Task: estimate the PET-OMAD-S (machine-learned potential) result for SrBi₃ [Pm-3m, #221].
Answer: volume of the unit cell 123.7 Å³ and number of formula units Z 1

Task: estimate the r2SCAN+U+rVV10 result for Rb₄Cu₃Br₁₀ [I4/mmm, #139].
Answer: volume of the unit cell 964.6 Å³ and number of formula units Z 2

Task: estimate the rVV10 result for NbPt₃S₃Se₅ [P3m1, #156].
Answer: volume of the unit cell 257.0 Å³ and number of atoms in the cell 12

Q: What does PBE+U give for KGe₃VO₉ [P-6c2, #188]?
A: The volume of the unit cell (28 atoms) is 423.4 Å³.

Task: estimate the DFT (PBE) result for AuSbS₂ [C2/m, #12].
Answer: volume of the unit cell (Z = 2) 176.0 Å³

Q: What does LAK give for Li₄SnPbS₄Se₂ [Cm, #8]?
A: The volume of the unit cell (Z = 2) is 584.3 Å³.

Q: What does DFT (r2SCAN) give for CrPt₂Cu [P4/mmm, #123]?
A: The volume of the unit cell is 55.27 Å³ and the number of formula units Z is 1.

Q: What does DFT (r2SCAN) give for Ca₃Ga₄Si₂ [C2/m, #12]?
A: The volume of the unit cell (Z = 2) is 385.9 Å³ and the volume per atom is 21.44 Å³.

Task: estimate the DFT (r2SCAN) result for CaAg6O8 [Fm-3m].
Answer: volume of the unit cell (60 atoms) 973.8 Å³

Q: What does r2SCAN+rVV10 give for SrSn₃Sb₄ [Pnma, #62]?
A: The volume of the unit cell is 1028 Å³ and the number of formula units Z is 4.

Task: estimate the DFT (r2SCAN) result for K₃Cu₈Te₂S₄ [C2/m, #12].
Answer: volume of the unit cell 673.9 Å³, number of formula units Z 2 and volume per atom 19.82 Å³

Task: estimate the r2SCAN+rVV10 result for Ag₃SbO₄ [C222₁, #20].
Answer: volume of the unit cell (64 atoms) 868.5 Å³ and volume per atom 13.57 Å³

Task: estimate the rSCAN result for MoN [Pnma, #62].
Answer: volume of the unit cell 80.26 Å³, number of atoms in the cell 8 and volume per atom 10.03 Å³

Task: estimate the DFT (PBE) result for BaOs₂B₂ [I4/mmm, #139].
Answer: volume of the unit cell 185.8 Å³ and number of formula units Z 2

Q: What does DFT (PBE) give for Ga₂AlPSb₂ [Imm2, #44]?
A: The volume of the unit cell (Z = 2) is 320.8 Å³.

Task: estimate the DFT (r2SCAN) result for PtCu₃Al₆ [P3m1, #156].
Answer: volume of the unit cell 149.7 Å³ and number of atoms in the cell 10

Task: estimate the SevenNet-l3i5+D3(BJ) (machine-learned potential) result for Be₄Br₆ICl [P1, #1].
Answer: volume of the unit cell 315.2 Å³ and number of formula units Z 1

Q: What does r2SCAN+SOC give for NbMo4 [Fmmm]?
A: The volume of the unit cell (Z = 4) is 321.6 Å³.

Q: What does HSE12s give for Ti₃Rh [Fm-3m, #225] (remark: not the ground state; doubtful: the cells may be in different spin or electronic states, so their differences needn't come from the stated change)?
A: The volume of the unit cell (16 atoms) is 250.8 Å³.

Task: estimate the DFT (r2SCAN) result for ScZn₂Ge₃ [R-3m, #166].
Answer: volume of the unit cell (hexagonal axes) 2798 Å³ and number of atoms in the cell 144

Q: What does DFT (r2SCAN) give for Li₂SrTe₂ [P-3m1, #164]?
A: The volume of the unit cell is 144.5 Å³ and the number of atoms in the cell is 5.

Q: What does r2SCAN+U give for oxyvanite (V₃O₅)?
A: The volume of the unit cell is 320.3 Å³, the number of formula units Z is 4 and the volume per atom is 10.01 Å³.

Task: estimate the DFT (r2SCAN) result for Pb₃ZrSn₂O₉ [Cmmm, #65].
Answer: volume of the unit cell (Z = 2) 415.6 Å³ and volume per atom 13.85 Å³

Task: estimate the DFT (r2SCAN) result for rock-salt ZrN [Fm-3m, #225].
Answer: volume of the unit cell 96.56 Å³, number of atoms in the cell 8 and volume per atom 12.07 Å³